We ran r2SCAN on the TiRhSi (110) surface (Pnma) and found that its surface energy is 2.4 J m⁻². We ran r2SCAN+rVV10 on the AlSiCN (0001) surface (P3m1) (remark: may be polar) and found that its surface energy is 3.8 J m⁻². We ran r2SCAN on the Ca2HfO4 (101) surface (Pbam) and found that its surface energy is 1.2 J m⁻². When the GdInO3 (10-10) surface (P63cm) is calculated with r2SCAN, the surface energy is 1.2 J m⁻². We ran r2SCAN on the Mg13Co (001) surface (C2/m) (outermost layer a half layer of Mg, subsurface Mg and 2 Mg) and found that its surface energy is 0.9 J m⁻². When the MnFeF5 (021) surface (P21/c) is calculated with r2SCAN+U, the surface energy is 0.6 J m⁻². We ran WC on the cubic Li2S (110) surface (16.0 Å thick) (remark: doubtful: it includes the strain energy of another functional's geometry) and found that its surface energy is 0.6 J m⁻². We ran PBEsol on the (10-10) surface of Hf2N (P-3m1) (16.7 Å film) and found that its surface energy is 2.8 J m⁻². We ran r2SCAN on the HfN (01-15) surface (R-3m) and found that its surface energy is 2.1 J m⁻². When the HgSn3SbAs (210) surface (P21/m) is calculated with r2SCAN+rVV10, the surface energy is 0.5 J m⁻². We ran r2SCAN on the (10-1) surface of Fe8Ga2Si (C2/m) and found that its surface energy is 2.0 J m⁻². When the (110) surface of SrCu9Sn4 (I4/mcm) (ending in half a plane of Sr over Sn) is calculated with r2SCAN, the surface energy is 1.1 J m⁻². We ran r2SCAN on the YMg4Pd15 (100) surface (P4/mmm) and found that its surface energy is 1.6 J m⁻². When the cubic Laves phase YNi2 (311) surface (spin polarization neglected) is calculated with r2SCAN, the surface energy is 1.6 J m⁻². We ran vdW-DF3-opt2 on the MoPd3 (100) surface (I4/mmm) (7.7 Å thick) and found that its surface energy is 2.4 J m⁻². We ran r2SCAN on the (113) surface of SrCu5P3 (Cmcm) and found that its surface energy is 0.8 J m⁻².